1. GaZn3Nb2 (R-3m, no. 166): r²SCAN shear modulus 105 GPa, Young's modulus 259 GPa, Poisson ratio 0.23, density 8.41 g/cm³, hydrostatic bulk modulus 158 GPa, universal anisotropy index 0.02
2. WTeSe (P-3m1, no. 164): r²SCAN+rVV10 mean Bader basin volume (W) 15.5 Å³, mean Bader basin volume (Te) 28.5 Å³, mean Bader basin volume (Se) 25.1 Å³